First-principles data

Q: What does r2SCAN+rVV10 give for C16H17NO2S (space group P21)?
A: The elastic constant (C46) is 0.8 GPa.

Q: What does r2SCAN+U give for tetragonal Ba2V5O9 (space group P4/mmm)?
A: The elastic constant (C11) is 345 GPa, the elastic constant (C12) is 84.9 GPa, the elastic constant (C13) is 81.3 GPa, the elastic constant (C33) is 292 GPa, the elastic constant (C44) is 97.0 GPa and the elastic constant (C66) is 113 GPa.

Task: estimate the r²SCAN result for tetragonal ThRh2Si2 (space group I4/mmm).
Answer: elastic constant (C11) 275 GPa, elastic constant (C12) 122 GPa, elastic constant (C13) 132 GPa, elastic constant (C33) 269 GPa, elastic constant (C44) 113 GPa and elastic constant (C66) 127 GPa

Task: estimate the r²SCAN result for Heusler Co2HfSn (space group Fm-3m).
Answer: elastic constant (C11) 267 GPa, elastic constant (C12) 124 GPa and elastic constant (C44) 111 GPa

Q: What does r²SCAN give for rhombohedral Ti6InC (space group R-3)?
A: The elastic constant (C11) is 210 GPa, the elastic constant (C12) is 79.0 GPa, the elastic constant (C13) is 79.6 GPa, the elastic constant (C33) is 233 GPa, the elastic constant (C44) is 63.0 GPa and the elastic constant (C14) is 8.0 GPa.

Q: What does r²SCAN give for Sc4NiSi8 (space group Pmm2)?
A: The elastic constant (C44) is 78.0 GPa, the elastic constant (C55) is 87.5 GPa and the elastic constant (C66) is 92.8 GPa.

Task: estimate the r²SCAN result for orthorhombic Sc4SnCBi (space group Cmcm).
Answer: elastic constant (C44) 27.6 GPa, elastic constant (C55) 73.0 GPa and elastic constant (C66) 27.8 GPa

Q: What does r2SCAN+rVV10 give for GaOF (space group Pmmn)?
A: The elastic constant (C11) is 298 GPa, the elastic constant (C12) is 113 GPa, the elastic constant (C13) is 31.5 GPa, the elastic constant (C22) is 255 GPa, the elastic constant (C23) is 24.8 GPa and the elastic constant (C33) is 61.1 GPa.

Q: What does r2SCAN+rVV10 and r2SCAN give for monoclinic AgInAl4Se8 (space group C2)?
A: The elastic constant (C46) is 0.3 GPa.

Task: estimate the r²SCAN result for monoclinic BaMg3TiN4 (space group Cm).
Answer: elastic constant (C11) 181 GPa, elastic constant (C12) 84.8 GPa, elastic constant (C13) 59.9 GPa, elastic constant (C22) 221 GPa, elastic constant (C23) 79.2 GPa and elastic constant (C33) 186 GPa

Q: What does r²SCAN give for SrAl2As2O7 (space group R32)?
A: The elastic constant (C11) is 143 GPa, the elastic constant (C12) is 67.9 GPa, the elastic constant (C13) is 35.1 GPa, the elastic constant (C33) is 106 GPa, the elastic constant (C44) is 15.9 GPa and the elastic constant (C14) is 4.7 GPa.

Q: What does r²SCAN give for cubic Y2PdGa6 (space group Fm-3m)?
A: The elastic constant (C11) is 180 GPa, the elastic constant (C12) is 47.9 GPa and the elastic constant (C44) is 29.5 GPa.

Q: What does r²SCAN give for monoclinic Ba3Zn4Ga2 (space group C2/m)?
A: The elastic constant (C11) is 46.3 GPa, the elastic constant (C12) is 28.7 GPa, the elastic constant (C13) is 29.4 GPa, the elastic constant (C22) is 53.1 GPa, the elastic constant (C23) is 25.0 GPa and the elastic constant (C33) is 48.9 GPa.

Q: What does r²SCAN give for tetragonal Mg5Zr3 (space group P4/mmm)?
A: The elastic constant (C11) is 114 GPa, the elastic constant (C12) is 17.8 GPa, the elastic constant (C13) is 44.0 GPa, the elastic constant (C33) is 67.5 GPa, the elastic constant (C44) is 54.8 GPa and the elastic constant (C66) is 21.2 GPa.

Task: estimate the r2SCAN+U+rVV10 result for monoclinic Ni(HSeO3)2·4H2O (space group C2/c) (remark: elastically unstable).
Answer: elastic constant (C44) 4.9 GPa, elastic constant (C55) 16.8 GPa, elastic constant (C66) 1.9 GPa, elastic constant (C15) -2.9 GPa, elastic constant (C25) 3.6 GPa and elastic constant (C35) -8.1 GPa

Task: estimate the r²SCAN result for FeSeS (space group P2/m).
Answer: elastic constant (C11) 263 GPa, elastic constant (C12) 88.8 GPa, elastic constant (C13) 40.6 GPa, elastic constant (C22) 274 GPa, elastic constant (C23) 41.4 GPa and elastic constant (C33) 349 GPa

Q: What does r²SCAN give for orthorhombic Sc6MgIn5 (space group Immm)?
A: The elastic constant (C44) is 68.6 GPa, the elastic constant (C55) is 6.4 GPa and the elastic constant (C66) is 69.0 GPa.

Task: estimate the r²SCAN result for monoclinic ordered MgGa0.5Al0.5 (space group C2/m).
Answer: elastic constant (C46) -1.3 GPa

Task: estimate the r2SCAN+rVV10 result for orthorhombic Ba3PtSe2 (space group Immm).
Answer: elastic constant (C11) 69.4 GPa, elastic constant (C12) 13.8 GPa, elastic constant (C13) 39.7 GPa, elastic constant (C22) 94.5 GPa, elastic constant (C23) 13.9 GPa and elastic constant (C33) 69.2 GPa

Task: estimate the r²SCAN result for monoclinic CaSn(AsO4)2 (space group C2/m).
Answer: elastic constant (C46) -8.9 GPa

Q: What does r²SCAN give for La3ScAg4 (space group P4/mmm)?
A: The elastic constant (C11) is 68.9 GPa, the elastic constant (C12) is 49.8 GPa, the elastic constant (C13) is 54.6 GPa, the elastic constant (C33) is 90.5 GPa, the elastic constant (C44) is 23.4 GPa and the elastic constant (C66) is 31.6 GPa.

Q: What does r²SCAN give for tetragonal PtPb4 (space group P4/nbm)?
A: The elastic constant (C11) is 86.3 GPa, the elastic constant (C12) is 41.8 GPa, the elastic constant (C13) is 41.2 GPa, the elastic constant (C33) is 63.1 GPa, the elastic constant (C44) is 10.4 GPa and the elastic constant (C66) is 17.5 GPa.

Task: estimate the r²SCAN result for orthorhombic Na5WO4N (space group Cmc21).
Answer: elastic constant (C44) 38.8 GPa, elastic constant (C55) 28.2 GPa and elastic constant (C66) 46.1 GPa

Q: What does r²SCAN give for monoclinic Ca3Au4In2 (space group C2/m)?
A: The elastic constant (C46) is -4.5 GPa.

Task: estimate the r2SCAN+rVV10 result for monoclinic thallium(III) selenide (space group C2/c).
Answer: elastic constant (C11) 35.3 GPa, elastic constant (C12) 20.9 GPa, elastic constant (C13) 23.1 GPa, elastic constant (C22) 64.2 GPa, elastic constant (C23) 17.0 GPa and elastic constant (C33) 43.6 GPa

Task: estimate the r2SCAN+rVV10 result for rhombohedral HgInAsSe (space group R3m).
Answer: elastic constant (C11) 86.6 GPa, elastic constant (C12) 39.6 GPa, elastic constant (C13) 38.0 GPa, elastic constant (C33) 101 GPa, elastic constant (C44) 18.1 GPa and elastic constant (C14) -8.3 GPa

Q: What does r2SCAN+rVV10 give for MgCdTeSe (space group Cc)?
A: The elastic constant (C11) is 69.2 GPa, the elastic constant (C12) is 27.5 GPa, the elastic constant (C13) is 40.4 GPa, the elastic constant (C22) is 69.1 GPa, the elastic constant (C23) is 40.3 GPa and the elastic constant (C33) is 57.4 GPa.

Task: estimate the r²SCAN result for orthorhombic ZrPdPt4 (space group Cmcm).
Answer: elastic constant (C44) 102 GPa, elastic constant (C55) 116 GPa and elastic constant (C66) 120 GPa

Q: What does r²SCAN give for Nb6FeIr (space group Pm-3)?
A: The elastic constant (C11) is 387 GPa, the elastic constant (C12) is 112 GPa and the elastic constant (C44) is 67.2 GPa.

Q: What does r²SCAN give for orthorhombic Tm2Ni3Si5 (space group Ibam)?
A: The elastic constant (C11) is 240 GPa, the elastic constant (C12) is 120 GPa, the elastic constant (C13) is 102 GPa, the elastic constant (C22) is 244 GPa, the elastic constant (C23) is 94.2 GPa and the elastic constant (C33) is 230 GPa.

Task: estimate the r²SCAN result for Ca2MgIr4Sn3 (space group P-4m2).
Answer: elastic constant (C11) 143 GPa, elastic constant (C12) 79.3 GPa, elastic constant (C13) 111 GPa, elastic constant (C33) 172 GPa, elastic constant (C44) 25.3 GPa and elastic constant (C66) 48.1 GPa

Task: estimate the r2SCAN+U result for monoclinic manganese(II) arsenate (space group P21/c).
Answer: elastic constant (C44) 29.5 GPa, elastic constant (C55) 36.4 GPa, elastic constant (C66) 34.8 GPa, elastic constant (C15) 10.6 GPa, elastic constant (C25) -1.0 GPa and elastic constant (C35) 5.4 GPa